Computed values

| Formula | Symmetry | Functional | Remark | net magnetic moment μ [μB/atom] |
|---|---|---|---|---|
| O7Pb2Y2 | Fd-3m, cubic | r2SCAN | - | 0.00 |
| Mo2O7W | P212121, orthorhombic | r²SCAN+rVV10 | the magnetic order is undecided | 0.00 |
| BiO6Y3 | Pm, monoclinic | r²SCAN+rVV10 | - | 0.00 |
| MnAg3Zn12 | P4/mmm | r2SCAN | - | 0.00 |
| CaAg3In2 | C2/m | r2SCAN | - | 0.00 |
| RhSn3Sr | I4mm, tetragonal | r2SCAN | - | 0.00 |
| CuO6Sn2Zn | R3, rhombohedral | TASK | - | 0.10 |
| thortveitite (O7Sc2Si2) | C2/m, monoclinic | r2SCAN | - | 0.00 |
| C9H10EuNO12 | P-1, triclinic | r²SCAN+rVV10 | - | 0.18 |
| CoCrGe | P63/mmc, hexagonal | r2SCAN | - | 0.00 |
| InN5Zr3 | Pmma, orthorhombic | r2SCAN | - | 0.00 |
| BaMg2 | P63/mmc | r²SCANh | - | 0.00 |
| ordered GaSb0.5P0.5 | I-42d, tetragonal | HSE06+D3 | - | 0.00 |
| LaNi10Zr | Pmmm, orthorhombic | r2SCAN | - | 0.27 |
| Ce3O7Zr | Cmcm, orthorhombic | r²SCAN+U | - | 0.18 |
| Au3YZn2 | Pmmn, orthorhombic | r2SCAN | - | 0.00 |
| Fe3Ge2Sc | P6/mmm, hexagonal | r2SCAN | - | 0.00 |
| RbBe2MoF8 | R-3 | r²SCAN+U | - | 0.25 |
| Co2CuFe | P4/nmm, tetragonal | r2SCAN | - | 1.61 |
| Fe2Sn3V | Cmmm, orthorhombic | PBEsol | - | 0.71 |
| NTi3Zn2 | P4132, cubic | r2SCAN | - | 0.38 |
| As2Ga4O9 | P-4n2, tetragonal | r2SCAN | - | 0.00 |
| CrI2 | Cmc21 | r²SCAN+U+rVV10 | - | 0.00 |
| AsCl5Li8 | P-6m2, hexagonal | r²SCAN+rVV10 | - | 0.00 |